Calculated properties

r2SCAN gives rhombohedral F₆FeRh (No. 148) a shear elastic modulus of 37 GPa and a Young's modulus of 86 GPa.

r2SCAN predicts that orthorhombic B₆Fe₂Lu (No. 71) has a shear elastic modulus of 162.4 GPa and a Young's modulus of 389 GPa.

r2SCAN gives MoRe4Ni3 (Amm2) a shear elastic modulus of 126 GPa and a Young's modulus of 334 GPa.

r2SCAN gives rhombohedral F₆NaP (No. 148) a shear elastic modulus of 11 GPa and a Young's modulus of 25 GPa.

r²SCAN+rVV10 gives tetragonal CuKTe₂ (No. 119) a shear elastic modulus of 19 GPa and a Young's modulus of 48 GPa.

r²SCAN+rVV10 predicts that HeLaOBr (P4/nmm) has a shear elastic modulus of 10 GPa and a Young's modulus of 24 GPa.

r2SCAN predicts that hexagonal AuGeLu (No. 186) has a shear elastic modulus of 49 GPa and a Young's modulus of 128 GPa.

r2SCAN predicts that tetragonal CaP₃Rh₄ (No. 123) has a shear elastic modulus of 88 GPa and a Young's modulus of 224 GPa.

r2SCAN predicts that tetragonal Li₃N₄PZn₂ (No. 121) has a shear elastic modulus of 74 GPa and a Young's modulus of 185 GPa.

In experiments on N2OSi2 (Cmc21), the shear modulus is 92 GPa (ceramic, hot-pressed) and the Young's modulus is 230 GPa (ceramic, extrapolated to zero porosity, MgO additive, ultrasonic phase comparison). r²SCAN+rVV10 gives orthorhombic N₂OSi₂ (No. 36) a shear elastic modulus of 101 GPa and a Young's modulus of 239 GPa.

r2SCAN gives tetragonal HgPd₄SnZn₂ (No. 123) a shear elastic modulus of 20 GPa and a Young's modulus of 57 GPa.

PBE gives tetragonal SbTiV (No. 139) a shear elastic modulus of 41 GPa and a Young's modulus of 111 GPa.

r²SCAN+rVV10 predicts that rhombohedral F₆PdSr (No. 148) has a shear elastic modulus of 9 GPa and a Young's modulus of 24 GPa.

r2SCAN gives monoclinic CoNiP₄ (No. 14) a shear elastic modulus of 58 GPa and a Young's modulus of 155 GPa.

PBE predicts that CPV₂ MAX phase (No. 194) has a shear elastic modulus of 152 GPa and a Young's modulus of 372 GPa.

r2SCAN gives hexagonal BGa₂Hf₃Ta₃ (No. 189) (no spin) a shear elastic modulus of 108 GPa and a Young's modulus of 267 GPa.

r²SCAN+rVV10 gives tetragonal Cs₂Po₄TaTl (No. 121) a shear elastic modulus of 5 GPa and a Young's modulus of 14 GPa.

r²SCAN+rVV10 gives tetragonal AuCl₂Rb (No. 121) a shear elastic modulus of 7.2 GPa and a Young's modulus of 18.9 GPa.

r2SCAN predicts that monoclinic CoPS (No. 14) (no spin) has a shear elastic modulus of 127 GPa and a Young's modulus of 299 GPa.

r2SCAN gives rhombohedral IrKO₈Pt₃ (No. 166) a shear elastic modulus of 29 GPa and a Young's modulus of 75 GPa.

r2SCAN gives monoclinic CuGdS₂ (No. 14) a shear elastic modulus of 45 GPa and a Young's modulus of 114 GPa.

r²SCAN+rVV10 predicts that Tl2PbTe2 (R3m) has a shear elastic modulus of 14 GPa and a Young's modulus of 36 GPa.

r²SCAN+rVV10 predicts that tetragonal Bi₃CaLi₅Yb (No. 107) has a shear elastic modulus of 26.7 GPa and a Young's modulus of 64 GPa.

r2SCAN gives 2H-MoTe₂ a shear elastic modulus of 21 GPa and a Young's modulus of 50 GPa.